Calculated properties

* C$_{12}$H$_{12}$ClCuN$_5$O$_6$ (space group P$\bar{1}$): r2SCAN+rVV10 mean Cu Bader volume 10.1 Å^3, mean C Bader volume 9.7 Å^3, mean O Bader volume 17.4 Å^3, mean N Bader volume 12.9 Å^3, mean H Bader volume 4.6 Å^3, mean Cl Bader volume 5.4 Å^3
* Y7Te (space group Cmcm): DFT (r2SCAN) mean Y Bader volume 30.6 Å^3, mean Te Bader volume 39.8 Å^3